r²SCAN+rVV10 gives C7H7ClCuN in P21/c a quadrupole coupling size (Cu) of 16.4 MHz, a highest NQR line (Cu) of 8.50 MHz, a field gradient Vzz (Cl) of 8.92 ×10²¹ V/m², a field gradient's asymmetry (Cl) of 0.62, a quadrupole coupling size (Cl) of 17.6 MHz and a highest NQR line (Cl) of 9.36 MHz.

r²SCAN+rVV10 predicts that Rb2UO2I4 in C2/m has a quadrupole coupling size (I) of 264 MHz and a highest NQR line (I) of 70.2 MHz.

r²SCAN predicts that Ti5MoZn2 in I4/mmm has a quadrupole coupling size (Zn) of 10.7 MHz and a highest NQR line (Zn) of 3.22 MHz.

r²SCAN gives TiGaAl in I41/amd a quadrupole coupling size (Ga) of 35.0 MHz, a highest NQR line (Ga) of 17.5 MHz, a field gradient Vzz (Al) of 1.94 ×10²¹ V/m², a field gradient's asymmetry (Al) of 0.75, a quadrupole coupling size (Al) of 6.88 MHz and a highest NQR line (Al) of 1.90 MHz.

r²SCAN gives Nb2Ir9Cu in P4/mmm a quadrupole coupling size (Cu) of 2.86 MHz and a highest NQR line (Cu) of 1.43 MHz.

r²SCAN predicts that Y3RuCu2 in P4/mmm has a quadrupole coupling size (Cu) of 2.88 MHz and a highest NQR line (Cu) of 1.44 MHz.

r²SCAN predicts that Ti3Mn2Al in P4/mmm has a quadrupole coupling size (Al) of 2.87 MHz and a highest NQR line (Al) of 0.862 MHz.

r²SCAN+rVV10 gives TlPbBr3 in R3c a quadrupole coupling size (Br) of 111 MHz and a highest NQR line (Br) of 55.5 MHz.

r²SCAN gives CsK2CdH5 in I4/mcm a quadrupole coupling size (K) of 2.05 MHz, a highest NQR line (K) of 1.06 MHz, a field gradient Vzz (Cd) of -4.16 ×10²¹ V/m² and a field gradient's asymmetry (Cd) of 0.00.

r²SCAN predicts that NbPd9Ga2 in P4/mmm has a quadrupole coupling size (Ga) of 1.53 MHz and a highest NQR line (Ga) of 0.764 MHz.

r²SCAN predicts that NbNiAs2 in Pnma has a quadrupole coupling size (Ni) of 10.9 MHz and a highest NQR line (Ni) of 5.66 MHz.

r²SCAN predicts that Hf4ZrC4 in I4/m has a quadrupole coupling size (Zr) of 85.1 MHz, a highest NQR line (Zr) of 25.5 MHz, a field gradient Vzz (C) of -0.73 ×10²¹ V/m² and a field gradient's asymmetry (C) of 0.72.

r²SCAN predicts that Nb3VRu in C2/m has a quadrupole coupling size (Ru) of 42.3 MHz and a highest NQR line (Ru) of 11.8 MHz.

r²SCAN predicts that LaZnGeO in P4/nmm has a quadrupole coupling size (Ge) of 3.57 MHz, a highest NQR line (Ge) of 0.595 MHz, a field gradient Vzz (O) of 0.73 ×10²¹ V/m², a field gradient's asymmetry (O) of 0.00, a quadrupole coupling size (O) of 0.451 MHz and a highest NQR line (O) of 0.135 MHz.

r²SCAN gives RbCuPdSe5 in P21/m a quadrupole coupling size (Cu) of 17.6 MHz and a highest NQR line (Cu) of 8.80 MHz.

r²SCAN+rVV10 predicts that Rb3K2CuSb2 in R-3m has a quadrupole coupling size (Cu) of 46.7 MHz, a highest NQR line (Cu) of 23.4 MHz, a field gradient Vzz (Sb) of 1.24 ×10²¹ V/m², a field gradient's asymmetry (Sb) of 0.00, a quadrupole coupling size (Sb) of 16.2 MHz and a highest NQR line (Sb) of 4.87 MHz.

r²SCAN gives Sr2LaAu6 in P6/mmm a quadrupole coupling size (La) of 8.54 MHz and a highest NQR line (La) of 1.83 MHz.

r²SCAN gives BaNi2Zn9 in I41/amd a quadrupole coupling size (Ni) of 10.4 MHz and a highest NQR line (Ni) of 5.25 MHz.

r²SCAN gives RbCl2F8 in C2/m a quadrupole coupling size (Cl) of 117 MHz and a highest NQR line (Cl) of 58.6 MHz.

r²SCAN+rVV10 gives RbBeAs in C2/m a quadrupole coupling size (Be) of 1.08 MHz, a highest NQR line (Be) of 0.545 MHz, a field gradient Vzz (As) of 3.92 ×10²¹ V/m², a field gradient's asymmetry (As) of 0.49, a quadrupole coupling size (As) of 29.5 MHz and a highest NQR line (As) of 15.3 MHz.

r²SCAN+rVV10 predicts that C10H12N2O6SZn in C2/c has a quadrupole coupling size (Zn) of 23.4 MHz, a highest NQR line (Zn) of 6.94 MHz, a field gradient Vzz (S) of -0.93 ×10²¹ V/m², a field gradient's asymmetry (S) of 0.65, a quadrupole coupling size (S) of 1.56 MHz and a highest NQR line (S) of 0.832 MHz.

r²SCAN predicts that La2ZnRhO6 in R-3 has a quadrupole coupling size (Zn) of 4.31 MHz, a highest NQR line (Zn) of 1.27 MHz, a field gradient Vzz (Rh) of -15.6 ×10²¹ V/m², a field gradient's asymmetry (Rh) of 0.46, a field gradient Vzz (O) of 9.06 ×10²¹ V/m² and a field gradient's asymmetry (O) of 0.19.

r²SCAN+rVV10 predicts that Ga2ZrI4Br2 in C2/m has a quadrupole coupling size (Zr) of 18.8 MHz, a highest NQR line (Zr) of 5.61 MHz, a field gradient Vzz (I) of -17.9 ×10²¹ V/m², a field gradient's asymmetry (I) of 0.24, a quadrupole coupling size (I) of 297 MHz and a highest NQR line (I) of 88.1 MHz.

r²SCAN predicts that Sc2Zn3Ga2 in C2/m has a quadrupole coupling size (Ga) of 23.5 MHz and a highest NQR line (Ga) of 12.9 MHz.

r²SCAN gives Sr2InRuO6 in Fm-3m a quadrupole coupling size (In) of 0.322 MHz, a highest NQR line (In) of 0.054 MHz, a field gradient Vzz (Ru) of -0.075 ×10²¹ V/m², a field gradient's asymmetry (Ru) of 0.00, a quadrupole coupling size (Ru) of 0.836 MHz and a highest NQR line (Ru) of 0.251 MHz.

r²SCAN predicts that Sr2CuRhO6 in I4/m has a quadrupole coupling size (Cu) of 23.9 MHz, a highest NQR line (Cu) of 12.0 MHz, a field gradient Vzz (Rh) of 5.24 ×10²¹ V/m² and a field gradient's asymmetry (Rh) of 0.00.

r²SCAN gives CsLa(SeO3)2 in C2/c a quadrupole coupling size (La) of 42.6 MHz, a highest NQR line (La) of 8.39 MHz, a field gradient Vzz (Se) of -34.9 ×10²¹ V/m² and a field gradient's asymmetry (Se) of 0.18.

r²SCAN gives Ni2AuZn4 in I4/mmm a quadrupole coupling size (Zn) of 19.4 MHz and a highest NQR line (Zn) of 5.80 MHz.

r²SCAN gives BaCa2Ge4 in Immm a quadrupole coupling size (Ca) of 0.212 MHz and a highest NQR line (Ca) of 0.041 MHz.

r²SCAN predicts that Li4AlRuO6 in C2 has a quadrupole coupling size (Ru) of 21.4 MHz and a highest NQR line (Ru) of 6.27 MHz.

r²SCAN gives VCu in P21/m a quadrupole coupling size (Cu) of 3.73 MHz and a highest NQR line (Cu) of 2.06 MHz.

r²SCAN+U predicts that Cu2NiPaO6 in C2/c has a quadrupole coupling size (Ni) of 8.87 MHz and a highest NQR line (Ni) of 4.44 MHz.